Calculated properties

When the (10-11) face of hexagonal NbP (P-6m2) (terminated by P over Nb and, on the other side, terminated by Nb over P) is calculated with r²SCAN, the mean surface energy γ is 2.19 J/m² and the mean tensile surface stress averaged over in-plane directions is 2.3 N/m.
We ran r2SCAN+rVV10 on Cs3IrCl7 (P4/mbm) and found that its paramagnetic Curie temperature θp is -13 K.
We ran r²SCAN on tetragonal Mg2AgBi (P4/mmm) and found that its mean Mg Bader volume is 7.4 Å3, its mean Ag Bader volume is 34.5 Å3 and its mean Bi Bader volume is 40.0 Å3.
We ran MACE-MPA-0 (machine-learned potential) on Ag2GeSiTe4 (Ama2) and found that its E_form is 0.0 eV atom⁻¹.
When monoclinic Na2NpO2F4 (C2/m) is calculated with r²SCAN, the size of the spin moment per neptunium atom with spin-orbit interaction included is 0.74 Bohr magnetons.
When cubic Mn2Cm2O7 (Fd-3m) is calculated with r2SCAN+U, the R(450 nm) is 24 %, the R(550 nm) is 23 %, the R(633 nm) is 24 % and the R(650 nm) is 25 %.
We ran r²SCAN on the 119Sn Mössbauer spectrum of rhombohedral Na2Li5Sn4 (R-3m) and found that its average Mössbauer isomer shift (IS) referenced to CaSnO3 or SnO2 is 2.14 mm/s.
We ran r2SCAN + spin-orbit coupling on electrons as charge carriers in NASICON-type RbSn2(PO4)3 and found that its (S²σ/τ)_max at room temperature is 3.0 ×10¹⁰ W/(m K² s), its (S²σ/τ)_max at T = 600 K is 8.2 ×10¹⁰ W/(m K² s) and its (S²σ/τ)_max at T = 900 K is 15 ×10¹⁰ W/(m K² s).